Formula & Space group & System & Method & Remark & Result \\
\hline
sulphotsumoite (Bi3Te2S) & - & - & r2SCAN+SOC & The undoped crystal's own electrons and holes change the coefficient by 10 μV/K or more up to 10¹⁹ per cm³ at 300 K, up to 10²⁰ at 600 K and up to 10²⁰ at 900 K, and the second set's often at heavier doping and lower temperature too. Those values hang on the gap, and on giving electrons and holes the same relaxation time. r2SCAN usually makes a gap too narrow. HSE06 gives these bands a gap of 0.04 eV & intrinsic S at 300 K 83 μV K⁻¹; intrinsic S at 600 K 26 μV K⁻¹ \\
B2NSb & R3m & - & PET-OMAD-S (machine-learned potential) & - & atomic volume 11.7 Å³/atom \\
Cs3SrPu2Br9 & P-3m1 & - & r2SCAN+U & - & per-atom electron population of the occupied Br(4p) states 5.5; occupied Br 4p band centre relative to the VBM -5.17 eV \\
K3Mn2GeCl9 & P-3m1 & - & r2SCAN+U+rVV10 & - & electron effective mass mn* (density of states) 0.64 m_0; effective density of states in the conduction band at 300 K 1.3e+19 per cm³; energy separation to the next conduction band of the same spin 0.53 eV; effective hole mass 1.3 m_0; hole density-of-states effective mass 2.1 m_0; effective density of states in the valence band at 300 K 7.5e+19 per cm³ \\
Sc8Au2C3N3 & P-3m1 & - & r²SCAN & - & ħω_p (intraband, unscreened) 2.74 eV; smallest eigenvalue of the unscreened plasma frequency tensor 0.54 eV; lowest plasmon energy 12.46 eV; −ε1/ε2 at 633 nm 0.13; αs (opaque sample) 49 %; daylight transmittance of a 10 nm film 39 % \\
rutile SnO2 & P42/mnm & Zn atom occupying a Sn lattice site neighboring a Zn atom occupying a Sn lattice site & HSE06 & Zn_Sn–Zn_Sn(-4) may not be converged & binding energy ((Zn_Sn–Zn_Sn)⁴⁻ formed from Zn_Sn²⁻ + Zn_Sn²⁻, > 0 is attractive) -1.52 eV \\
Sr2CoWO6 & P-1 & - & r2SCAN+U & has imaginary modes & minimum phonon frequency (negative if imaginary) -43 cm^-1; phonon cut-off frequency ν_max 842 cm^-1 \\
C8H18As2O4 & C2/m & P = 1 GPa & r2SCAN+D4 & - & atomic volume 9.7 Å³/atom \\